Computed values

Rh3ScSi7 [R-3c], dilute Ga impurity; DFT-r2SCAN (remark: it replaces Si); enthalpy of dissolution per solute atom at saturation: -0.23 eV; ΔV: 2.1 Å³ per solute atom
orthorhombic perovskite O3RuSr, dilute Sb impurity; DFT-r2SCAN (remark: it replaces Ru); enthalpy of dissolution per solute atom at saturation: 0.63 eV; ΔV: 4.7 Å³ per solute atom